TaCoSe₅ (Cmcm, No. 63), +2.25% axial strain in the [100] direction by r2SCAN+rVV10 -> maximum distance from Se to its first-shell neighbors 2.657 Å, average transverse strain -0.716 %
PtCrPaO6 (P-31c) by DFT-r2SCAN -> in-plane (ab) hole effective mass 11 m_e
HfRhPdAu (Pmmm, No. 47) by DFT-r2SCAN -> average Bader volume of Hf 12.2 Å^3, average Bader volume of Rh 17.0 Å^3, average Bader volume of Pd 16.3 Å^3, average Bader volume of Au 18.7 Å^3
La₄IrTe₂Se (P2/m, No. 10) by r2SCAN+rVV10 (remark: metallic, and in good metals electrons carry most of the heat) -> Pugh's ductility index (B/G) 2.22, vl 3.72 km s⁻¹, transverse speed of sound 1.97 km s⁻¹, average sound velocity 2.20 km s⁻¹, Debye temperature 209 K, theoretical minimum κL 0.43 W/(m K)
MgCd₂Se₃ (Cmc2₁, No. 36) by r2SCAN+rVV10 -> magnetic moment 0.00 μB/atom
Y₅BSe₄ (I4/m, No. 87) by DFT-r2SCAN -> K0 79 GPa
(010) Na₂AuCoO₄ surface (Amm2, No. 38), thickness t = 9.0 Å by DFT-r2SCAN (remark: not the ground state) -> surface energy 0.31 J m⁻²
AgF₃ (Pnma, No. 62) by DFT-r2SCAN -> C11 39.1 GPa, C12 3.6 GPa, C13 13.7 GPa, C22 64.5 GPa, C23 -12.1 GPa, C33 27.1 GPa
C₁₂H₁₅NO (P2₁, No. 4) by r2SCAN+rVV10 shifted to the HSE06 gap -> n (E ∥ b, λ = 589 nm) 1.63, refractive index at 589 nm for light polarized at 34° to a 1.63, refractive index (589 nm, 46° from c) 1.74
Hg₂SnSiP₄ (I-4, No. 82) by the study of doping limits (r2SCAN, against HSE06's band edges) -> n-type Fermi-level pinning position below the conduction band edge -0.19 eV, p-type doping limit above the VBM 0.44 eV
amorphous Sb30Te38Se32 by r2SCAN+rVV10 (remark: a learned potential made the glass; its conductivities tend to be high) -> Cahill-Pohl minimum thermal conductivity at 300 K 0.24 W/(m K), high-temperature limit of the Cahill-Pohl minimum thermal conductivity 0.24 W/(m K), longitudinal sound speed cL 2.20 km s⁻¹, shear sound velocity 1.17 km s⁻¹
CaRu on amorphous Al2O3 by DFT-r2SCAN (remark: a learned potential made the glass; this method failed a lab check: effective work function on HfO₂) -> effective work function 3.29 eV